{"compound": "Ba₂N", "space_group": "R3̄m, #166", "method": "DFT-PBEsol", "unit-cell volume (hexagonal axes) [Å³]": 302.2, "number of atoms in the cell": 9, "volume per atom [Å³]": 33.58}
{"compound": "FeCdCsF₆", "space_group": "Imma, #74", "method": "PBE+U", "conventional cell volume (36 atoms) [Å³]": 657.4}
{"compound": "Hf₂S₂SeTe", "space_group": "P3m1, #156", "method": "rVV10", "cell volume V [Å³]": 152.5, "number of atoms in the cell": 6, "volume per atom [Å³]": 25.42}
{"compound": "G-phase Co₁₆Nb₆Si₇", "method": "DFT-r2SCAN", "cell volume V [Å³]": 1392, "number of formula units Z": 4}
{"compound": "CO₂-III", "method": "HSE06+D3", "cell volume V (12 atoms) [Å³]": 182.2}
{"compound": "ScZr5Ru4", "space_group": "P4/mmm", "method": "r2SCAN+rVV10", "volume of the conventional unit cell (Z = 1) [Å³]": 183.0}
{"compound": "VTaHf₂Si₄", "space_group": "Pmm2, #25", "method": "DFT-PBEsol", "volume of the conventional unit cell (8 atoms) [Å³]": 124.2}
{"compound": "AlZnIrNi", "space_group": "R3m, #160", "method": "DFT-r2SCAN", "volume of the conventional unit cell (hexagonal axes, 24 atoms) [Å³]": 303.8}
{"compound": "P₃O₄Br", "space_group": "P4/mmm, #123", "method": "DFT-PBEsol", "unit cell volume (8 atoms) [Å³]": 96.30}
{"compound": "Zn₂HgSe₃", "space_group": "C2, #5", "method": "PET-OMat-S (machine-learned potential)", "volume of the conventional unit cell (12 atoms) [Å³]": 282.6}
{"compound": "RuMnSr₃O₆", "space_group": "R3̄c, #167", "method": "PBE+U", "unit cell volume (hexagonal axes, Z = 6) [Å³]": 929.3, "volume per atom [Å³]": 14.08}
{"compound": "NiCo", "space_group": "R3̄m, #166", "method": "DFT-PBEsol", "unit cell volume (hexagonal axes) [Å³]": 62.16, "number of atoms in the cell": 6}
{"compound": "AlYPAs", "space_group": "Cc, #9", "method": "rev-vdW-DF2", "unit cell volume [Å³]": 354.5, "number of formula units Z": 4}
{"compound": "Ti₅Na₂O₁₀", "space_group": "Cmcm, #63", "method": "DFT-r2SCAN", "unit cell volume [Å³]": 862.2, "number of atoms in the cell": 68}
{"compound": "La₂N₂S", "space_group": "C2/c, #15", "method": "DFT-HSE06", "unit cell volume [Å³]": 378.2, "number of atoms in the cell": 20}
{"compound": "AlInO", "space_group": "Pm, #6", "method": "DFT-r2SCAN", "conventional cell volume (78 atoms) [Å³]": 1241, "volume per atom [Å³]": 15.91}
{"compound": "Ca3La2YAg3F18", "space_group": "P3", "method": "PBE0", "cell volume V (Z = 1) [Å³]": 368.8}
{"compound": "Sn₂NpK₃S₆", "space_group": "C2/m, #12", "method": "r2SCAN+rVV10", "unit cell volume (Z = 2) [Å³]": 626.6, "volume per atom [Å³]": 26.11}
{"compound": "Cu₂Pd₂Ti₃As₄", "space_group": "Pm, #6", "method": "DFT-r2SCAN", "volume of the conventional unit cell [Å³]": 177.8, "number of formula units Z": 1}
{"compound": "Mo₄TiZr₃Ge₄", "space_group": "Pm, #6", "method": "PET-OMat-S (machine-learned potential)", "conventional cell volume (12 atoms) [Å³]": 206.8}
{"compound": "Co₃C₂", "space_group": "P6₃/mmc, #194", "method": "DFT-r2SCAN", "conventional cell volume [Å³]": 114.9, "number of atoms in the cell": 10, "volume per atom [Å³]": 11.49}
{"compound": "AlSnS₂F", "space_group": "P4/mmm, #123", "method": "PET-MAD-S 1.6 (machine-learned potential)", "conventional cell volume (Z = 1) [Å³]": 85.28}
{"compound": "GaIn₆B₃P₄As₆", "space_group": "C2, #5", "method": "DFT-PBEsol", "remark": "doubtful: it relaxed to a cell whose proportions differ from the given one's by over 8%", "unit-cell volume (40 atoms) [Å³]": 862.0}
{"compound": "Ga₅AgS₈", "space_group": "P4̄, #81", "method": "r2SCAN+rVV10", "unit cell volume [Å³]": 294.4, "number of formula units Z": 1, "volume per atom [Å³]": 21.03}